| Crystal | Symmetry | Method | Remark | E_onset (direct absorption, α = 1/μm) [eV] | Theoretical absorption onset relative to the band gap [eV] | E_onset (direct absorption, α = 10/μm) [eV] | Direct absorption coefficient at 589 nm [per μm] | Ideal PCE at 0.5 μm absorber thickness (direct transitions only) [%] |
|---|---|---|---|---|---|---|---|---|
| Rb2AgCuF8 | Immm | r2SCAN shifted to the HSE06 gap | - | 4.18 | 0.33 | 4.93 | 0.00 | 0.0 |
| PbCu₂Se₃O₉ | No. 2 | r2SCAN shifted to the HSE06 gap | - | 3.58 | 0.22 | 3.75 | 0.00 | 1.2 |
| double perovskite TaCrCa₂O₆ | - | r2SCAN+U shifted to the HSE06 gap | - | 4.67 | 0.50 | 5.29 | 0.00 | 0.0 |
| WCs₂OCl₅ | No. 107 | r2SCAN+U+rVV10 shifted to the HSE06 gap | - | 3.11 | 0.40 | 4.23 | 0.00 | 1.8 |
| SnTmCsCl₆ | No. 149 | r2SCAN+rVV10 shifted to the HSE06 gap | 4f levels left out | 4.90 | 0.10 | 4.95 | 0.00 | 0.0 |
| Gd₃Si₂S₈Br | No. 15 | r2SCAN shifted to the HSE06 gap | - | 3.55 | 0.07 | 3.85 | 0.00 | 1.1 |
| CuCaRbH₄ | No. 11 | r2SCAN shifted to the HSE06 gap | - | 3.80 | 0.09 | 4.17 | 0.00 | 0.3 |
| KZn₂BO₃Cl₂ | No. 155 | r2SCAN shifted to the HSE06 gap | - | 5.99 | 0.40 | 6.64 | 0.00 | 0.0 |
| YTb₂Cs₃Se₆ | No. 12 | r2SCAN+rVV10 shifted to the HSE06 gap | 4f levels left out | 3.31 | 0.73 | 3.40 | 0.00 | 1.7 |
| C₁₂H₁₈Cl₃NO₂Si₂Ti | No. 2 | r2SCAN+rVV10 shifted to the HSE06 gap | - | 3.10 | 0.10 | 4.15 | 0.00 | 2.7 |
| VNpCsI₆ | No. 149 | r2SCAN+U+rVV10 shifted to the HSE06 gap | - | 4.53 | 1.03 | 4.63 | 0.00 | 0.2 |
| HgCs₃H₅ | No. 140 | r2SCAN shifted to the HSE06 gap | - | 3.89 | 0.19 | 4.73 | 0.00 | 0.2 |
| PdCuF₄ | No. 7 | r2SCAN shifted to the HSE06 gap | - | 3.87 | 0.05 | 3.95 | 0.00 | 0.1 |
| CaMgS₂O₈ | No. 164 | r2SCAN shifted to the HSE06 gap | - | 8.23 | 0.42 | 8.80 | 0.00 | 0.0 |
| Rb₂SeO₃ | No. 150 | r2SCAN shifted to the HSE06 gap | - | 5.88 | 0.21 | 5.92 | 0.00 | 0.0 |
| Na2TeBr6 | R-3 | r2SCAN+rVV10 shifted to the HSE06 gap | - | 3.37 | 0.15 | 3.37 | 0.00 | 1.8 |